DFT results

Q: What does r2SCAN give for In$_3$K$_2$RbF$_{12}$ (R-3m)?
A: The nearest neighbours (In–F) is 2.01 Å, the nearest neighbours (K–F) is 2.56 Å and the nearest neighbours (Rb–F) is 2.89 Å.

Q: What does r2SCAN give for RhNi$_2$Mo (Pmmn)?
A: The nearest neighbours (Ni–Ni) is 2.54 Å, the nearest neighbours (Mo–Ni) is 2.57 Å and the nearest neighbours (Ni–Rh) is 2.57 Å.